Calculated properties

Within r²SCAN+rVV10, MnLa6Te2 (P-62m, no. 189) is found to have an average net Bader charge per La atom of 0.77 e, an average net Bader charge per Mn atom of -1.49 e and an average net Bader charge per Te atom of -1.56 e.

Within DFT-r2SCAN, MnNdAsO (P4/nmm, no. 129) is found to have a density-of-states mass of conduction electrons of 7.6 m_e, an effective conduction band density of states (300 K) of 5.3e+20 cm⁻³, an E(next same-spin CB) − E(lowest CB) of 0.00 eV, an effective hole mass of 0.73 m_e, a density of states effective mass of holes of 2.6 m_e and an effective density of states for holes at room temperature of 1.1e+20 cm⁻³.

the WC-type NbN (10-10) surface (top layer Nb, then N and, on the other side, top layer N, then Nb) was studied in DFT-r2SCAN, where its average surface energy of the two slab faces equals 2.88 J m⁻² and its average tensile surface stress (τ_11 + τ_22)/2 equals 5.8 N/m.

Within DFT-HSE06, Ba2CuO2F2 (I4/mmm) (remark: without LO-TO splitting) is found to have a highest Γ-point phonon frequency of 519 1/cm.

Zn4Cu4ScYSr2 (C2/m, no. 12) (with the lattice vectors of Sr2YScAu4Zn4) was studied in DFT-r2SCAN, where its theoretical bandgap equals 0.00 eV.

Within DFT-r2SCAN, Y3NaSiS7 (P63, no. 173) is found to have a vib. free energy (50 K) of 42 meV per atom, a vib. free energy (100 K) of 40 meV per atom, a vib. free energy (200 K) of 26 meV per atom, a vib. free energy (298 K) of 2 meV per atom, a vib. free energy (600 K) of -111 meV per atom and a vib. free energy (1000 K) of -319 meV per atom.

Within DFT-r2SCAN, CuIr2La2 (C2/c, no. 15) is found to have a La-5d N(E_F) per eV per La atom of 0.62, a La-4f N(E_F) per eV per La atom of 0.057, an Ir-5d N(E_F) per eV per Ir atom of 0.35 and a Cu-3d N(E_F) per eV per Cu atom of 0.14.

Pt3ScSr2As4 (P-4m2, no. 115) was studied in DFT-r2SCAN, where its average net Bader charge per Sr atom equals 1.44 e, its average net Bader charge per Sc atom equals 1.57 e, its average net Bader charge per Pt atom equals -0.87 e and its average net Bader charge per As atom equals -0.46 e.

Within DFT-r2SCAN, EuLaNaF6 (P3, no. 143) is found to have a magnetic polarization J of 0.64 T.

Within DFT-HSE06, CsPo (Pbam, no. 55) (+3% (001) biaxial strain) is found to have a cell volume per atom of 51.5 A^3/atom.

Within DFT-r2SCAN, the Pd2Sc7Se2 (0 1 0) surface (Imm2, no. 44) (top layer ScSe2, then Sc and, on the other side, top layer Sc, then Sc and Sc) is found to have an average surface energy of the two slab faces of 1.06 J m⁻² and an average tensile surface stress (τ_11 + τ_22)/2 of 0.7 N/m.

SiGeS4 (I-4, no. 82) (1/1 SL) was studied in evGW0@r²SCAN, where its theoretical bandgap equals 4.43 eV.